DFT results

MACE-MPA-0 (machine-learned potential) gives Sn2GeSiO8 (space group C2/m) a unit cell volume of 255.5 Å³, a number of formula units Z of 2 and a volume per atom of 10.65 Å³. PET-OMat-S (machine-learned potential) predicts that Ge5Si3Sn2 (space group Cm, No. 8) has a volume of the conventional unit cell of 496.6 Å³ and a number of formula units Z of 2. MACE-MPA-0 (machine-learned potential) predicts that Al2BaNbO6 (space group I-42m, No. 121) has a unit cell volume (Z = 2) of 221.6 Å³. optB86b-vdW gives PbSnSSe (space group R3m) a unit cell volume (hexagonal axes, Z = 6) of 640.5 Å³. r2SCAN gives Os4Tl3Zr6 (space group I4/mmm, No. 139) a volume of the unit cell (Z = 2) of 522.9 Å³ and a volume per atom of 20.11 Å³. r2SCAN+rVV10 gives GeSb2Zn (space group Pmma, No. 51) a unit cell volume of 224.4 Å³, a number of atoms in the cell of 8 and a volume per atom of 28.05 Å³. r2SCAN gives CaMgAg2Zn (space group F222) a conventional cell volume (Z = 4) of 430.2 Å³. WC predicts that AuV (space group P2_1/m, No. 11) has a conventional cell volume of 61.35 Å³ and a number of atoms in the cell of 4. HSE12 predicts that stannite BeCu2S4Sn has a conventional cell volume of 294.4 Å³ and a number of atoms in the cell of 16. LDA gives Li2SrGeS4 (space group I-42m) a cell volume of 316.5 Å³ and a number of formula units Z of 2. r2SCAN predicts that CaMg5P4 (space group P-3m1) has a cell volume V (Z = 1) of 204.8 Å³. PBEsol predicts that HfSe8Sn3 (space group R-3m, No. 166) has a cell volume (hexagonal axes) of 938.9 Å³ and a number of atoms in the cell of 36. PBE gives Al2BiSb (space group P-4m2, No. 115) a unit cell volume (Z = 1) of 126.7 Å³. r2SCAN predicts that Ti3N2 (space group R-3c) has a unit cell volume (hexagonal axes) of 333.6 Å³ and a number of formula units Z of 6. rev-vdW-DF2 gives PbFCl-type ClOY a cell volume (6 atoms) of 100.4 Å³ and a volume per atom of 16.74 Å³. HSE06 predicts that Ba2O6TaZr (space group Fm-3m, No. 225) has a unit cell volume of 566.4 Å³ and a number of atoms in the cell of 40. r2SCAN predicts that Li (space group Fm-3m, No. 225) has a volume of the unit cell of 80.34 Å³ and a number of atoms in the cell of 4. LDA predicts that SeSnTe2Zn2 (space group P-3m1, No. 164) has a unit-cell volume (6 atoms) of 138.1 Å³. PET-OMAD-S+D3(BJ) (machine-learned potential) gives GeO4Sn (space group P2_1/c, No. 14) a volume of the unit cell of 127.0 Å³ and a number of atoms in the cell of 12. PET-OMat-S (machine-learned potential) predicts that AlC2LiNb4 (space group P-6m2, No. 187) has a unit cell volume (8 atoms) of 123.1 Å³. LDA predicts that Al2Ga6S3Se5 (space group P3m1, No. 156) has a unit cell volume of 360.0 Å³ and a number of atoms in the cell of 16. LDA predicts that zinc-blende GaP (space group F-43m) has a volume of the unit cell of 157.7 Å³ and a number of atoms in the cell of 8. r2SCAN+rVV10 predicts that In2O2Sn (space group Cmcm, No. 63) has a cell volume (Z = 4) of 373.2 Å³. r2SCAN gives Cd8S5Te3 (space group P3m1, No. 156) a unit cell volume (16 atoms) of 461.3 Å³.